We ran PBE on Li₂Bi (space group Fd3̄m) and found that its cell volume V (24 atoms) is 510.8 Å³ and its volume per atom is 21.29 Å³.

When Sb₂O(SO₄)₂ (space group P4₁2₁2) is calculated with r²SCAN, the cell volume V is 769.1 Å³ and the number of formula units Z is 4.